formula  space group  method  result
La2Ni3PtGe4  P-4m2  SevenNet-0 (machine-learned potential)  conventional cell volume 179.4 Å³; number of formula units Z 1
TiAu4  I4/m  BEEF-vdW  conventional cell volume (10 atoms) 178.2 Å³
monoclinic CuScBaSe₃  P2₁/m, #11  hybrid DFT (HSE06)  conventional cell volume (12 atoms) 301.1 Å³
tetragonal PdZrHfMg  P4mm, #99  PET-OMat-S (machine-learned potential)  conventional cell volume 80.92 Å³; number of atoms in the cell 4
α-cristobalite GeO₂  -  DFT-PBEsol  conventional cell volume (Z = 4) 178.2 Å³
orthorhombic Ga₃P₂As  C222, #21  PET-OMAD-S+D3(BJ) (machine-learned potential)  conventional cell volume 487.6 Å³; number of formula units Z 4; volume per atom 20.32 Å³
cubic SnMgNi₂  Fm3̄m, #225  PET-OMat-S (machine-learned potential)  conventional cell volume (16 atoms) 234.3 Å³
tetragonal TlKTeCl₆  P4/nmm, #129  PET-OMat-S (machine-learned potential)  conventional cell volume (18 atoms) 559.8 Å³; volume per atom 31.10 Å³
C16 NiZr₂  -  MACE-MPA-0 (machine-learned potential)  conventional cell volume 224.4 Å³; number of atoms in the cell 12
monoclinic NpIn₂I₄Br₂  C2/m, #12  r²SCAN+rVV10  conventional cell volume 714.6 Å³; number of atoms in the cell 18; volume per atom 39.70 Å³
hexagonal SnY₂C  P6₃/mmc, #194  PET-OMAD-S (machine-learned potential)  conventional cell volume (Z = 2) 173.9 Å³
Ba2Zr2Si3O12  P213  DFT (r2SCAN)  conventional cell volume 1103 Å³; number of atoms in the cell 76
rhombohedral TcMnO₃  R32, #155  r²SCAN+U  conventional cell volume (hexagonal axes, Z = 6) 340.5 Å³
Ag2InGaO4  P-3m1  hybrid DFT (HSE06)  conventional cell volume 107.2 Å³; number of formula units Z 1; volume per atom 13.40 Å³
monoclinic PdPoF₄  C2, #5  r²SCAN+rVV10  conventional cell volume 337.0 Å³; number of atoms in the cell 24
V6AgNi  Pm-3  PET-OMat-S (machine-learned potential)  conventional cell volume (Z = 1) 108.8 Å³
Y4Sb3Te5  P-42m  r²SCAN+rVV10  conventional cell volume (Z = 1) 338.2 Å³; volume per atom 28.18 Å³
NpZrO4  I41/amd  hybrid DFT (HSE06)  conventional cell volume 288.7 Å³; number of atoms in the cell 24; volume per atom 12.03 Å³
hexagonal Ga₃AgCa₃Si₂  P6̄2m, #189  DFT (r2SCAN)  conventional cell volume 184.4 Å³; number of formula units Z 1; volume per atom 20.49 Å³
monoclinic NiN₄O₆  Pc, #7  r²SCAN+U+rVV10  conventional cell volume 580.8 Å³; number of atoms in the cell 44
rhombohedral Y₂SrK₇B₁₅O₃₀  R32, #155  DFT (r2SCAN)  conventional cell volume (hexagonal axes, 165 atoms) 2294 Å³
rutile TiO2  P42/mnm  rSCAN  conventional cell volume (6 atoms) 62.44 Å³
WN  P63mc  PET-OMAD-S (machine-learned potential)  conventional cell volume 160.3 Å³; number of formula units Z 8
tetragonal AlGa₂BN₄  P4̄2m, #111  DFT (r2SCAN)  conventional cell volume (Z = 1) 76.92 Å³